Simulation summary

## Ag4PdCuSn2 (Pm), (001) in-plane biaxial strain of -1.5%
DFT (PBEsol) results
lattice constant a: 4.914 Å
lattice constant b: 4.580 Å
lattice constant c: 5.985 Å
density: 10.34 g/cm³
mean distance to the nearest neighbour: 2.791 Å
shortest distance from Sn to its first shell of neighbours: 2.787 Å

## Fe12CuN4 (Im-3)
r2SCAN meta-GGA results
formation energy: 0.01 eV/atom

## Li2GaAlO4 (C2221)
r2SCAN meta-GGA results
formation energy: -2.58 eV/atom

## rutile (titanium dioxide), uniaxial strain ε = -1% along [100]
DFT (PBEsol) results
mean electronic relative permittivity: 7.966
long-wavelength refractive index (mean over directions): 2.822
lab value: unstrained TiO2 (rutile, P42/mnm): electronic permittivity = 7.37 (weighted mean over directions), refractive index = 2.71 (pigment)